Computed values

HSE06 predicts that Mg vacancy in Mg2InSbN4 in Pmn21 (remark: further charges may be stable) has a charge-state transition level (3+/2+) referenced to the VBM of 0.19 eV, a charge-state transition level (3+/2+) under the CBM of 2.05 eV, a charge-state transition level (2+/0) referenced to the VBM of 1.31 eV, a charge-state transition level (2+/0) under the CBM of 0.94 eV, a charge-state transition level (0/2-) referenced to the VBM of 1.83 eV and a charge-state transition level (0/2-) under the CBM of 0.41 eV. r²SCAN gives the Hf–O complex (Hf_Si–O_i) in α-quartz SiO2 in P3_221, No. 154 (remark: Hf_Si–O_i(+1) is lower with its parts further apart) a charge-state transition level (2+/+) referenced to the VBM of 0.38 eV and a charge-state transition level (+/0) referenced to the VBM of 0.48 eV. HSE06 gives Mg-site Al (AlMg) in LiNbO3-type MgTiO3 (remark: further charges may be stable) a charge-state transition level (+/0) referenced to the VBM of 4.20 eV and a charge-state transition level (+/0) under the CBM of 0.91 eV. r²SCAN with HSE06 band edges predicts that N on O's site in Sr6ScAl(BO3)6 in R-3 (site 18f at 0.03 0.88 0.14) has a charge-state transition level (+/0) referenced to the VBM of 0.80 eV, a charge-state transition level (+/0) under the CBM of 6.10 eV, a charge-state transition level (0/-) referenced to the VBM of 2.85 eV and a charge-state transition level (0/-) under the CBM of 4.04 eV. r²SCAN with HSE06 band edges gives Zn on Ca's site in Ca3Zn3Te2O12 in Ia-3d a charge-state transition level (+/0) referenced to the VBM of 0.83 eV and a charge-state transition level (+/0) under the CBM of 3.40 eV. HSE06 gives Sn on Sc's site in amorphous Sc2O3 (mean over sites) (remark: this method failed its lab check; a learned potential made the glass) a charge-state transition level (+/0) referenced to the VBM of 4.26 eV, a charge-state transition level (+/0) under the CBM of 1.23 eV, a charge-state transition level (0/-) referenced to the VBM of 3.14 eV, a charge-state transition level (0/-) under the CBM of 2.34 eV, a charge-state transition level (+/-) referenced to the VBM of 3.70 eV and a charge-state transition level (+/-) under the CBM of 1.79 eV. r²SCAN with HSE06 band edges predicts that Cu-site Ni (NiCu) in orthorhombic Cu1 Er1 S2 in Pnma, No. 62 (remark: 4f levels left out) has a charge-state transition level (+/0) referenced to the VBM of 0.75 eV, a charge-state transition level (+/0) under the CBM of 1.91 eV, a charge-state transition level (0/-) referenced to the VBM of 1.60 eV and a charge-state transition level (0/-) under the CBM of 1.05 eV. r²SCAN with HSE06 band edges gives Ta-site Ti (TiTa) in cubic Co1 O6 Sr2 Ta1 in Fm-3m, No. 225 (remark: further charges may be stable) a charge-state transition level (0/-) referenced to the VBM of 0.58 eV and a charge-state transition level (0/-) under the CBM of 3.40 eV. HSE06 predicts that the Mg–Mg complex (MgAl–MgAl) in Al1 N1 has a charge-state transition level (+/0) referenced to the VBM of 0.05 eV, a charge-state transition level (+/0) under the CBM of 5.55 eV, a charge-state transition level (0/-) referenced to the VBM of 0.52 eV, a charge-state transition level (0/-) under the CBM of 5.08 eV, a charge-state transition level (-/2-) referenced to the VBM of 1.59 eV and a charge-state transition level (-/2-) under the CBM of 4.01 eV. HSE06 predicts that Ca on Al's site in CaAl2O4 in P21/m (site 2e at 0.35 0.25 0.87) (remark: further charges may be stable) has a charge-state transition level (0/-) referenced to the VBM of 0.79 eV and a charge-state transition level (0/-) under the CBM of 6.09 eV. HSE06 gives Pm on Zn's site in Zn4P6ON12 in I-43m (remark: further charges may be stable; 4f levels left out) a charge-state transition level (+/0) referenced to the VBM of 4.17 eV and a charge-state transition level (+/0) under the CBM of 0.47 eV. r²SCAN with HSE06 band edges gives a Cd vacancy (VCd) in triclinic B2 Cd2 O5 in P-1, No. 2 (Wyckoff site 2i, x = 0.23, y = 0.35, z = 0.09) (remark: further charges may be stable) a charge-state transition level (2+/0) referenced to the VBM of 0.26 eV, a charge-state transition level (2+/0) under the CBM of 4.09 eV, a charge-state transition level (-/2-) referenced to the VBM of 1.96 eV and a charge-state transition level (-/2-) under the CBM of 2.39 eV. DD-RSH-CAM gives Dy-site Mg (MgDy) in monoclinic Dy2O3 in C2/m, No. 12 (Wyckoff site 4i, x = 0.47, y = 0, z = 0.19) (remark: 4f levels left out) a charge-state transition level (+/0) referenced to the VBM of 1.65 eV, a charge-state transition level (+/0) under the CBM of 5.18 eV, a charge-state transition level (0/-) referenced to the VBM of 1.66 eV and a charge-state transition level (0/-) under the CBM of 5.16 eV. HSE06 predicts that O-site F (FO) in trigonal Ge1 O8 Si3 in P3_221, No. 154 (on the 6c site with fractional coordinates (0.06, 0.85, 0.56)) (remark: further charges may be stable) has a charge-state transition level (+/-) referenced to the VBM of 4.27 eV and a charge-state transition level (+/-) under the CBM of 2.70 eV. r²SCAN with HSE06 band edges gives a Mg atom occupying a Sm lattice site in double perovskite O6SbSmSr2 (remark: 4f levels left out) a charge-state transition level (0/-) referenced to the VBM of 1.14 eV and a charge-state transition level (0/-) under the CBM of 4.49 eV. r²SCAN with HSE06 band edges gives N on O's site in Lu2Ti4O11 in C2/c (site 4e at 0 0.68 0.25) (remark: further charges may be stable) a charge-state transition level (3+/2+) referenced to the VBM of 1.46 eV, a charge-state transition level (3+/2+) under the CBM of 3.34 eV, a charge-state transition level (2+/-) referenced to the VBM of 1.74 eV and a charge-state transition level (2+/-) under the CBM of 3.07 eV. r²SCAN with HSE06 band edges gives Al-site Co (CoAl) in tetragonal Ag1 Al1 Cd2 O4 in I-42m, No. 121 a charge-state transition level (+/0) referenced to the VBM of 1.16 eV and a charge-state transition level (+/0) under the CBM of 0.20 eV. r²SCAN gives the C–N complex (CO–NO) in monoclinic ZrO2 in P2_1/c, No. 14 (remark: a level of C_O–N_O may be missing) a charge-state transition level (5+/3+) referenced to the VBM of 1.61 eV, a charge-state transition level (3+/2+) referenced to the VBM of 2.21 eV, a charge-state transition level (2+/+) referenced to the VBM of 2.48 eV and a charge-state transition level (+/3-) referenced to the VBM of 2.91 eV. r²SCAN+rVV10 with HSE06 band edges predicts that antisite Sb on the Ga sublattice (SbGa) in tetragonal Al1 Ga1 Sb2 in I-42d, No. 122 has a charge-state transition level (2+/+) referenced to the VBM of 0.32 eV, a charge-state transition level (2+/+) under the CBM of 1.10 eV, a charge-state transition level (+/0) referenced to the VBM of 0.72 eV, a charge-state transition level (+/0) under the CBM of 0.69 eV, a charge-state transition level (0/-) referenced to the VBM of 1.32 eV and a charge-state transition level (0/-) under the CBM of 0.10 eV. r²SCAN with HSE06 band edges predicts that antisite Sb on the Mg sublattice (SbMg) in trigonal Mg4 O9 Sb2 in P-3c1, No. 165 (Wyckoff 4d, x = 1/3, y = 2/3, z = 0.02) (remark: further charges may be stable) has a charge-state transition level (3+/+) referenced to the VBM of 2.92 eV and a charge-state transition level (3+/+) under the CBM of 1.91 eV. r²SCAN with HSE06 band edges gives N on F's site in Sr2NF in Fd-3m (remark: further charges may be stable) a charge-state transition level (-/2-) referenced to the VBM of 1.31 eV and a charge-state transition level (-/2-) under the CBM of 1.14 eV. r²SCAN predicts that the W–vacancy complex (WHf–VHf) in monoclinic HfO2 (remark: the host may rearrange around W_Hf–v_Hf(+1); W_Hf–v_Hf can rearrange into a lower defect) has a charge-state transition level (+/2-) referenced to the VBM of 0.74 eV. DD-RSH-CAM gives Al-site Ti (TiAl) in Y3Al5O12 garnet (Wyckoff position 16a (0, 0, 0)) a charge-state transition level (+/0) referenced to the VBM of 4.87 eV, a charge-state transition level (+/0) under the CBM of 3.28 eV and a charge-state transition level (0/-) referenced to the VBM of 7.07 eV. HSE06 gives a H interstitial defect (H_i) in orthorhombic Ba1 Cu1 Se3 Y1 in Cmcm, No. 63 a charge-state transition level (+/-) referenced to the VBM of 1.28 eV and a charge-state transition level (+/-) under the CBM of 0.50 eV.